{"compound": "K6CuF12", "space_group": "R-3", "method": "r²SCAN", "mean Bader charge (K) [e]": 0.90, "mean Bader charge (Cu) [e]": 1.75, "mean Bader charge (F) [e]": -0.60}
{"compound": "intermetallic Ni4PtCu4", "space_group": "I4/mmm", "method": "r²SCAN", "mean Bader charge (Ni) [e]": 0.08, "mean Bader charge (Pt) [e]": -0.67, "mean Bader charge (Cu) [e]": 0.09}
{"compound": "ZnAlAsSe", "space_group": "R3m", "method": "r²SCAN", "mean Bader charge (Zn) [e]": 0.76, "mean Bader charge (Al) [e]": 2.12, "mean Bader charge (As) [e]": -1.80, "mean Bader charge (Se) [e]": -1.08}
{"compound": "intermetallic Ba2SrGa", "space_group": "P4/mmm", "method": "r²SCAN", "mean Bader charge (Ba) [e]": 0.90, "mean Bader charge (Sr) [e]": -0.17, "mean Bader charge (Ga) [e]": -1.63}
{"compound": "C10H9Cl2N3O5", "space_group": "P-1", "method": "r2SCAN+rVV10", "mean Bader charge (C) [e]": 0.66, "mean Bader charge (H) [e]": 0.43, "mean Bader charge (O) [e]": -1.21, "mean Bader charge (N) [e]": -1.33, "mean Bader charge (Cl) [e]": -0.22}
{"compound": "CaMgB12", "space_group": "P4/mmm", "method": "r²SCAN", "mean Bader charge (Ca) [e]": 1.58, "mean Bader charge (Mg) [e]": 1.78, "mean Bader charge (B) [e]": -0.28}
{"compound": "ScZr2Cu3", "space_group": "Cmmm", "method": "r²SCAN", "mean Bader charge (Sc) [e]": 1.49, "mean Bader charge (Zr) [e]": 1.24, "mean Bader charge (Cu) [e]": -1.32}
{"compound": "Y7BBr12", "space_group": "R-3", "method": "r2SCAN+rVV10", "mean Bader charge (Y) [e]": 1.73, "mean Bader charge (B) [e]": -2.81, "mean Bader charge (Br) [e]": -0.78}
{"compound": "Hf4AuC2Sb", "space_group": "P-6m2", "method": "r²SCAN", "mean Bader charge (Hf) [e]": 1.74, "mean Bader charge (Au) [e]": -1.41, "mean Bader charge (C) [e]": -2.26, "mean Bader charge (Sb) [e]": -1.04}
{"compound": "intermetallic CaPd6Ag5", "space_group": "Immm", "method": "r²SCAN", "mean Bader charge (Ca) [e]": 1.33, "mean Bader charge (Pd) [e]": -0.27, "mean Bader charge (Ag) [e]": 0.06}
{"compound": "C28H22Cl2CuN6O2S2", "space_group": "P-1", "method": "r2SCAN+rVV10", "mean Bader charge (Cu) [e]": 1.05, "mean Bader charge (C) [e]": 0.27, "mean Bader charge (O) [e]": -1.14, "mean Bader charge (N) [e]": -1.31, "mean Bader charge (H) [e]": 0.07, "mean Bader charge (S) [e]": 0.62}
{"compound": "TaSi (tantalum silicide)", "space_group": "P2_13", "method": "r²SCAN", "mean Bader charge (Ta) [e]": 0.88, "mean Bader charge (Si) [e]": -0.88}
{"compound": "C15H17Cl2NO2", "space_group": "P-1", "method": "r2SCAN+rVV10", "mean Bader charge (C) [e]": 0.22, "mean Bader charge (H) [e]": 0.04, "mean Bader charge (O) [e]": -1.18, "mean Bader charge (N) [e]": -1.06, "mean Bader charge (Cl) [e]": -0.23}
{"compound": "intermetallic NbRuRhPt", "space_group": "Pmmm", "method": "r²SCAN", "mean Bader charge (Nb) [e]": 1.52, "mean Bader charge (Ru) [e]": -0.23, "mean Bader charge (Rh) [e]": -0.41, "mean Bader charge (Pt) [e]": -0.89}
{"compound": "Y4Ga2Si5 (yttrium gallium silicide)", "space_group": "P2/m", "method": "r²SCAN", "mean Bader charge (Y) [e]": 1.60, "mean Bader charge (Ga) [e]": -0.82, "mean Bader charge (Si) [e]": -0.95}
{"compound": "intermetallic CaYZn3", "space_group": "Cmcm", "method": "r²SCAN", "mean Bader charge (Ca) [e]": 1.28, "mean Bader charge (Y) [e]": 1.65, "mean Bader charge (Zn) [e]": -0.98}